Calculations on LaRu2Al3 [P6/mmm] with r2SCAN (remark: the magnetic order is undecided) yield a largest atomic moment of 0.22 μB, a magnetisation of 0.07 T, a size of the spin polarisation at Fermi level of 2 % and a lead of parallel spins over the best other order of 4.7 meV per magnetic atom.